First-principles data

Within r2SCAN+rVV10, KPrTe<sub>4</sub> (P4/nbm) (300 K) is found to have a lattice thermal conductivity within one 100 nm grain (a) of 1.3 W/(m K), a lattice thermal conductivity within one 100 nm grain (b) of 1.3 W/(m K) and a lattice thermal conductivity within one 100 nm grain (c) of 0.46 W/(m K).